[harmonic phonons (r²SCAN, with PBEsol's Born charges)] F3Gd (Fm-3m, #225): softest optical mode frequency at the Γ point (r2SCAN, negative for an unstable mode) = 37 1/cm, highest Γ-point phonon frequency without LO-TO splitting (r2SCAN) = 390 1/cm, lowest r2SCAN phonon frequency at zone-boundary points q = G/2 (negative if imaginary) = -147 1/cm, wavenumber of the largest imaginary mode at the r²SCAN level (written as negative, 0 if absent) = -147 1/cm, maximum phonon wavenumber at the r2SCAN level = 481 1/cm
[r²SCAN+rVV10, harmonic] BiTe2Tl (R-3m, #166), element: Tl: softest optical mode frequency at the Γ point (r2SCAN, negative for an unstable mode) = 46 1/cm, highest Γ-point phonon frequency without LO-TO splitting (r2SCAN) = 111 1/cm, lowest r2SCAN phonon frequency at zone-boundary points q = G/2 (negative if imaginary) = 26 1/cm, wavenumber of the largest imaginary mode at the r²SCAN level (written as negative, 0 if absent) = 0 1/cm, maximum phonon wavenumber at the r2SCAN level = 135 1/cm, avg. phonon freq. (DFT, r2SCAN) = 70 1/cm
[r²SCAN+rVV10, harmonic] F5H4NO2 (I-4, #82): softest optical mode frequency at the Γ point (r2SCAN, negative for an unstable mode) = 70 1/cm, highest Γ-point phonon frequency without LO-TO splitting (r2SCAN) = 3429 1/cm, lowest r2SCAN phonon frequency at zone-boundary points q = G/2 (negative if imaginary) = 37 1/cm, maximum phonon wavenumber at the r2SCAN level = 3455 1/cm, avg. phonon freq. (DFT, r2SCAN) = 777 1/cm, high-to-low edge ratio of the lowest-lying vibrational band gap at the r2SCAN level (1 if no gap opens) = 1.05
[r²SCAN, harmonic] BeCrO4 (I-4, #82), element: O: softest optical mode frequency at the Γ point (r2SCAN, negative for an unstable mode) = 111 1/cm, highest Γ-point phonon frequency without LO-TO splitting (r2SCAN) = 997 1/cm, lowest r2SCAN phonon frequency at zone-boundary points q = G/2 (negative if imaginary) = 10 1/cm, wavenumber of the largest imaginary mode at the r²SCAN level (written as negative, 0 if absent) = 0 1/cm, maximum phonon wavenumber at the r2SCAN level = 1067 1/cm, avg. phonon freq. (DFT, r2SCAN) = 490 1/cm
[r²SCAN, harmonic] KBa2IO6 (Fm-3m): softest optical mode frequency at the Γ point (r2SCAN, negative for an unstable mode) = -114 1/cm, highest Γ-point phonon frequency without LO-TO splitting (r2SCAN) = 740 1/cm, lowest r2SCAN phonon frequency at zone-boundary points q = G/2 (negative if imaginary) = -93 1/cm, wavenumber of the largest imaginary mode at the r²SCAN level (written as negative, 0 if absent) = -114 1/cm, maximum phonon wavenumber at the r2SCAN level = 753 1/cm
[r²SCAN, harmonic] AlGeO6Sb (P312, #149): softest optical mode frequency at the Γ point (r2SCAN, negative for an unstable mode) = 216 1/cm, highest Γ-point phonon frequency without LO-TO splitting (r2SCAN) = 766 1/cm, lowest r2SCAN phonon frequency at zone-boundary points q = G/2 (negative if imaginary) = 129 1/cm, wavenumber of the largest imaginary mode at the r²SCAN level (written as negative, 0 if absent) = 0 1/cm, maximum phonon wavenumber at the r2SCAN level = 812 1/cm, avg. phonon freq. (DFT, r2SCAN) = 458 1/cm
[r²SCAN+rVV10, harmonic] Ca2Si (Fm-3m, #225): softest optical mode frequency at the Γ point (r2SCAN, negative for an unstable mode) = 196 1/cm, highest Γ-point phonon frequency without LO-TO splitting (r2SCAN) = 230 1/cm, lowest r2SCAN phonon frequency at zone-boundary points q = G/2 (negative if imaginary) = 81 1/cm, wavenumber of the largest imaginary mode at the r²SCAN level (written as negative, 0 if absent) = 0 1/cm, maximum phonon wavenumber at the r2SCAN level = 295 1/cm, avg. phonon freq. (DFT, r2SCAN) = 178 1/cm
[r²SCAN, harmonic] H4NiY (Cmcm, #63), element: Ni: softest optical mode frequency at the Γ point (r2SCAN, negative for an unstable mode) = 76 1/cm, highest Γ-point phonon frequency without LO-TO splitting (r2SCAN) = 1793 1/cm, lowest r2SCAN phonon frequency at zone-boundary points q = G/2 (negative if imaginary) = 55 1/cm, wavenumber of the largest imaginary mode at the r²SCAN level (written as negative, 0 if absent) = 0 1/cm, maximum phonon wavenumber at the r2SCAN level = 1807 1/cm, avg. phonon freq. (DFT, r2SCAN) = 735 1/cm
[r²SCAN+rVV10, harmonic] Tb5O4I3Cl4 (P3): softest optical mode frequency at the Γ point (r2SCAN, negative for an unstable mode) = 5 1/cm, highest Γ-point phonon frequency without LO-TO splitting (r2SCAN) = 550 1/cm, lowest r2SCAN phonon frequency at zone-boundary points q = G/2 (negative if imaginary) = 3 1/cm, wavenumber of the largest imaginary mode at the r²SCAN level (written as negative, 0 if absent) = 0 1/cm, maximum phonon wavenumber at the r2SCAN level = 567 1/cm, avg. phonon freq. (DFT, r2SCAN) = 211 1/cm
[r²SCAN, harmonic] Be2SiON2 (I-4m2): softest optical mode frequency at the Γ point (r2SCAN, negative for an unstable mode) = 370 1/cm, highest Γ-point phonon frequency without LO-TO splitting (r2SCAN) = 958 1/cm, lowest r2SCAN phonon frequency at zone-boundary points q = G/2 (negative if imaginary) = 198 1/cm, wavenumber of the largest imaginary mode at the r²SCAN level (written as negative, 0 if absent) = 0 1/cm, maximum phonon wavenumber at the r2SCAN level = 1095 1/cm, avg. phonon freq. (DFT, r2SCAN) = 628 1/cm
[r²SCAN, harmonic] Li2Hf3O7 (P63): softest optical mode frequency at the Γ point (r2SCAN, negative for an unstable mode) = 108 1/cm, highest Γ-point phonon frequency without LO-TO splitting (r2SCAN) = 791 1/cm, lowest r2SCAN phonon frequency at zone-boundary points q = G/2 (negative if imaginary) = 59 1/cm, wavenumber of the largest imaginary mode at the r²SCAN level (written as negative, 0 if absent) = 0 1/cm, maximum phonon wavenumber at the r2SCAN level = 803 1/cm, avg. phonon freq. (DFT, r2SCAN) = 372 1/cm
[r²SCAN+rVV10, harmonic] AuCl2Li (R-3m, #166): softest optical mode frequency at the Γ point (r2SCAN, negative for an unstable mode) = 88 1/cm, highest Γ-point phonon frequency without LO-TO splitting (r2SCAN) = 345 1/cm, lowest r2SCAN phonon frequency at zone-boundary points q = G/2 (negative if imaginary) = 12 1/cm, wavenumber of the largest imaginary mode at the r²SCAN level (written as negative, 0 if absent) = 0 1/cm, maximum phonon wavenumber at the r2SCAN level = 410 1/cm, avg. phonon freq. (DFT, r2SCAN) = 184 1/cm